Computed values

* Ag-Zn-Ga compound AgZn14Ga [No. 38]: DFT-r2SCAN real part of the dielectric constant at a wavelength of 633 nm -32, imaginary part of the dielectric function at 633 nm 50
* lanthanum nickel silicide (LaNi4Si) [No. 65]: DFT-r2SCAN real part of the dielectric constant at a wavelength of 633 nm -6.5, imaginary part of the dielectric function at 633 nm 17
* Pd-In-Bi compound Pd8In2Bi [No. 12]: DFT-r2SCAN real part of the dielectric constant at a wavelength of 633 nm -6.5, imaginary part of the dielectric function at 633 nm 16
* nickel gallium arsenide (Ni6GaAs) [No. 123]: DFT-r2SCAN real part of the dielectric constant at a wavelength of 633 nm -16, imaginary part of the dielectric function at 633 nm 26
* Y-Sc-Ni compound YScNi2 [No. 123]: DFT-r2SCAN real part of the dielectric constant at a wavelength of 633 nm -1.2, imaginary part of the dielectric function at 633 nm 9.2
* Sc-Mg-Cu compound Sc5Mg4Cu [No. 123]: DFT-r2SCAN real part of the dielectric constant at a wavelength of 633 nm -3.8, imaginary part of the dielectric function at 633 nm 14
* Y4CSe3 [No. 139]: DFT-r2SCAN real part of the dielectric constant at a wavelength of 633 nm 3.9, imaginary part of the dielectric function at 633 nm 3.3
* Ho-Mn compound HoMn2 [No. 227]: DFT-r2SCAN real part of the dielectric constant at a wavelength of 633 nm -2.6, imaginary part of the dielectric function at 633 nm 16
* chromium boride (Cr2B) [No. 62]: DFT-r2SCAN real part of the dielectric constant at a wavelength of 633 nm 6.4, imaginary part of the dielectric function at 633 nm 25
* Ta2Pd8Al [Immm]: DFT-r2SCAN real part of the dielectric constant at a wavelength of 633 nm 13, imaginary part of the dielectric function at 633 nm 31
* Zr-Ru compound Zr2Ru [No. 123]: DFT-r2SCAN real part of the dielectric constant at a wavelength of 633 nm -1.2, imaginary part of the dielectric function at 633 nm 24
* LaRuIn4 [Cmcm]: DFT-r2SCAN real part of the dielectric constant at a wavelength of 633 nm -2.1, imaginary part of the dielectric function at 633 nm 22